Q: What does r2SCAN give for the gold scandium oxide AuScO2 [#166] (temperature: 300)?
A: The r2SCAN BTE lattice thermal conductivity along c at room temperature is 21.83 W/(m·K).

In the lab, ZnSO4 (Pnma) shows a density of 3.8 g/cm³ (orthorhombic, 298 K).
Task: estimate the r2SCAN result for ZnSO4 [#62].
Answer: modulus of rigidity 39.0 GPa, Young's modulus of elasticity 101 GPa, Poisson's ratio 0.29, ρ_calc 3.91 g/cm^3, bulk modulus 77.1 GPa and AU 0.32

Q: What does vdW-DF give for ScHf4Fe5 intermetallic [#123]?
A: The density of states N(E) averaged over approximately EF ± 0.2 eV is 0.304 states/eV per atom.

Q: What does r2SCAN+rVV10 give for a-Ag23Sb23Te27Se27 (at.%) (remark: a learned potential made the glass)?
A: The density d is 6.28 g/cm^3.

Q: What does r2SCAN+rVV10 give for C6H8N10S2Zn [#2]?
A: The heat of formation is 0.0 eV per atom.

Q: What does r2SCAN+rVV10 give for VSbSe4 [#12]?
A: The maximum local spin magnetic moment μ_spin within a sphere is 1.53 μB.

Task: estimate the r2SCAN result for Hf2PdN [Cmcm].
Answer: K0 200 GPa

Task: estimate the optB88-vdW result for As substituting for Ge in Ni5SnGe [P4/mmm] (1 in 4) (remark: doubtful: the average over energy may be far from the value at the Fermi level itself, and can even change the other way).
Answer: density of states N(E) averaged over approximately EF ± 0.4 eV 0.425 states/eV per atom

Q: What does r2SCAN give for La5Mg3 [Cmmm]?
A: The Bader partial charge averaged over La sites is 0.36 e and the Bader partial charge averaged over Mg sites is -0.60 e.

Q: What does r2SCAN give for the cesium silver palladium fluoride CsAgPdF6 [#149]?
A: The F 2p electron count per atom (filled states) is 5.6 and the barycentre of the filled part of the F 2p band referenced to the valence band edge Ev is -3.69 eV.

Task: estimate the r2SCAN+rVV10 result for La4PSe3 [I4/mmm].
Answer: mean atomic volume 28 Å³ per atom

Q: What does r2SCAN give for a neutral Al vacancy in B-type AlP3O9 (Al-rich)?
A: The energy of formation is 16.0 eV.